compound & space group & system & theory & remark & defect formation energy at the valence band maximum (q = 0) [eV] \\
\hline
tetragonal BaTiO3 & P4mm & Zr on Ti's site, in the growth that favours it most & r2SCAN with HSE06 band edges & By its imaginary polar vibration the perfect crystal would distort at 0 K, and these numbers are for the undistorted form & 0.07 \\